First-principles data

r²SCAN run on Sc-Au-Bi compound Sc₆AuBi₂ (P6̄2m) finished: states at the Fermi level per eV per atom of its element (Sc 3d) = 0.80, states at the Fermi level per eV per atom of its element (Au 5d) = 0.075, states at the Fermi level per eV per atom of its element (Bi 6s) = 0.007, states at the Fermi level per eV per atom of its element (Bi 6p) = 0.049
r²SCAN run on Ba9In4 (I4/m), (100) surface finished: adsorption energy of whole NH3 in r2SCAN = -0.61 eV
r²SCAN+DMFT at 600 K with a fixed double counting run on Mn-Fe compound MnFe (R3̄m), double counting: fixed, kelvin: 600 finished: magnetic ions' share of the states at the poorer edge of the gap by DMFT, taken as 0 if there is no gap or a wide band sets it = 0.00 %
r²SCAN run on La₂CCl (R3̄m) finished: density = 5.71 g/cm³, energy above competing phases = -39 meV/atom, cohesive energy = 5.45 eV/atom, states at Fermi level = 0.41 per eV per atom
r²SCAN run on lithium silver technetium chloride Li₂AgTcCl₈ (C2/m) finished: field gradient Vzz (Tc) = 0.41 ×10²¹ V/m², field gradient's asymmetry (Tc) = 0.25, quadrupole coupling size (Tc) = 1.29 MHz, highest NQR line (Tc) = 0.214 MHz
PET-OMAD-S+D3(BJ) (machine-learned potential) run on In₂Ga₂Se₃Te (Pm), two-dimensional (2D) nanosheet, 2 layers finished: cleavage energy = 0.5 J/m²
r²SCAN run on Sc2IrGa5 (I4/mmm) finished: field gradient Vzz (Sc) = -2.42 ×10²¹ V/m², field gradient's asymmetry (Sc) = 0.07, quadrupole coupling size (Sc) = 12.9 MHz, highest NQR line (Sc) = 2.76 MHz
r²SCAN+rVV10 run on strontium tin selenide SrSnSe₂ (R3̄m) finished: distance to the next valence band = 1.25 eV
r²SCAN run on orthorhombic Ca2Si (Pnma) finished: static dielectric constant = 25
r²SCAN run on Hf5Mn4Co (P4/mmm) finished: states at the Fermi level = 0.79 per eV per atom
r²SCAN+rVV10 run on RbCoNpSe3 (P21/m) finished: sizes of spin moments (with spin-orbit coupling, Co) = 2.14 μB, net spin moment (with spin-orbit coupling) = 0.20 μB per formula unit
vdW-DF-cx run on Y-Pt-Pd compound YPt₅Pd₂ (Pbam) finished: density of states within about 0.4 eV of the Fermi level = 1.074 states/eV per atom